Compound, Symmetry, Theory, Result
wurtz-stannite AgCd2GaSe4, -, r2SCAN+rVV10, nearest-neighbour Ga–Se distance 2.41 angstrom; nearest-neighbour Cd–Se distance 2.63 angstrom; nearest-neighbour Ag–Se distance 2.64 angstrom
K2Na2ThO4, C2/m, DFT (r2SCAN), average electron effective mass 0.67 m_e